First-principles data

Q: What does DFT (r2SCAN) give for AcB₂O₆Sc (#148)?
A: The elastic stiffness C15 is -21.3 GPa.

Task: estimate the r2SCAN+rVV10 result for HgAsP (R3m).
Answer: elastic stiffness C11 100 GPa, elastic stiffness C12 22.7 GPa, elastic stiffness C13 11.2 GPa, elastic stiffness C33 29.2 GPa, elastic stiffness C44 4.4 GPa and elastic stiffness C14 0.7 GPa

Task: estimate the DFT (r2SCAN) result for Ca₃F₂O₁₂Ta₄ (#166).
Answer: elastic stiffness C11 285 GPa, elastic stiffness C12 75.1 GPa, elastic stiffness C13 75.7 GPa, elastic stiffness C33 273 GPa, elastic stiffness C44 90.0 GPa and elastic stiffness C14 10.6 GPa

Task: estimate the DFT (r2SCAN) result for BaGa₄Ir (#51).
Answer: elastic stiffness C11 112 GPa, elastic stiffness C12 57.8 GPa, elastic stiffness C13 32.5 GPa, elastic stiffness C22 120 GPa, elastic stiffness C23 39.4 GPa and elastic stiffness C33 84.2 GPa

Task: estimate the DFT (r2SCAN) result for GeLaPd₂Pt (#107).
Answer: elastic stiffness C11 173 GPa, elastic stiffness C12 102 GPa, elastic stiffness C13 110 GPa, elastic stiffness C33 195 GPa, elastic stiffness C44 45.6 GPa and elastic stiffness C66 51.6 GPa

Task: estimate the DFT (r2SCAN) result for bodieite (Bi₂O₁₀STe₂).
Answer: elastic stiffness C46 -10.8 GPa

Q: What does r2SCAN+rVV10 give for C₁₀H₆N₄O₅Zn (#2)?
A: The elastic stiffness C24 is -10.2 GPa, the elastic stiffness C25 is 0.8 GPa, the elastic stiffness C26 is 27.0 GPa, the elastic stiffness C34 is -28.3 GPa, the elastic stiffness C35 is 9.0 GPa and the elastic stiffness C36 is 8.3 GPa.

Task: estimate the r2SCAN+rVV10 result for ordered Mg₀.₅Zn₀.₅Te (#26).
Answer: elastic stiffness C44 14.9 GPa, elastic stiffness C55 13.7 GPa and elastic stiffness C66 15.1 GPa